{"compound": "Sc₂YN₃", "space_group": "Immm", "method": "r2SCAN", "square root of the per-axis mean-square displacement (MSD) of Y at 298 K [Å]": 0.054, "square root of the per-axis mean-square displacement (MSD) of Sc at 298 K [Å]": 0.063, "square root of the per-axis mean-square displacement (MSD) of N at 298 K [Å]": 0.068}